Mg2Ge2PSb2As [C2] by PET-OMat-S (machine-learned potential) => unit cell volume 446.3 Å³, number of formula units Z 2, volume per atom 27.89 Å³
BaZrTiO5 [C2/c] by PBEsol => cell volume V (Z = 4) 490.9 Å³
monoclinic P2 S6 Zn2 [C2/m] by BEEF-vdW => unit cell volume (Z = 2) 436.0 Å³
2H-SiC [P63mc] by mBEEF => unit cell volume (Z = 2) 40.98 Å³
orthorhombic Ge4 Pb1 Si3 [Amm2] by PBE => volume of the conventional unit cell 391.8 Å³, number of atoms in the cell 16, volume per atom 24.49 Å³
orthorhombic Au1 F6 Ti1 [Cmmm] by r2SCAN => volume of the unit cell 240.0 Å³, number of formula units Z 2
tetragonal Gd1 Sc1 Sn1 [I4/mmm] by PBEsol => volume of the conventional unit cell 312.7 Å³, number of formula units Z 4
Zn6S2TeSe3 [P1] by HSE06 => conventional cell volume 274.9 Å³, number of atoms in the cell 12
trigonal In2 S1 Se1 [P3m1] by r2SCAN+rVV10 => unit cell volume (4 atoms) 129.0 Å³, volume per atom 32.25 Å³
orthorhombic Ag1 Pd1 [Pmmn] by PBEsol => cell volume 62.03 Å³, number of formula units Z 2
tetragonal Au2 Ge2 Np1 [I4/mmm] by r2SCAN (remark: not the ground state; doubtful: the cell isn't fully relaxed) => cell volume (10 atoms) 200.3 Å³
HfZrSi2 [P4/mmm] by PBEsol => unit-cell volume 75.29 Å³, number of formula units Z 1, volume per atom 18.82 Å³
tetragonal Ge7 Si1 [P-4m2] by PBEsol => unit cell volume 180.5 Å³, number of formula units Z 1
tetragonal Cs1 Cu1 F4 Li1 [P4/mmm] by PBE => volume of the unit cell 116.9 Å³, number of formula units Z 1
rhombohedral Li2 O6 Te1 Zr1 [R3] by HSE06 => volume of the unit cell (hexagonal axes) 319.5 Å³, number of formula units Z 3, volume per atom 10.65 Å³
trigonal Ag1 Se2 Y1 [P-3m1] by r2SCAN+D3(BJ)-ATM => unit cell volume (Z = 1) 95.01 Å³